DFT results

Ba2LaInS5 [Cmc21], at 600 K / r²SCAN+rVV10 / median speed (heat carriers along the best direction): 1.3 km/s / median lifetime (heat carriers along the best direction): 2.3 ps
tetragonal CuZn2MnSe4 [I-42m, #121], at 300 K / r2SCAN / median free path (heat carriers): 120 nm / median speed (heat carriers): 2.1 km/s / median lifetime (heat carriers): 57 ps